crystal, space group, system, method, average strain perpendicular to the loading direction [%]
Nb2Os3Sn2, "R3m, rhombohedral", -1% uniaxial strain along [0001], r²SCAN, 0.281